DFT results

MnMg2H7 (Pmn21, no. 31)
functional: r²SCAN
unit cell volume (20 atoms): 146.0 Å³

C14 Mn2Ti
functional: HSE06
unit cell volume: 200.9 Å³
number of formula units Z: 4
volume per atom: 16.74 Å³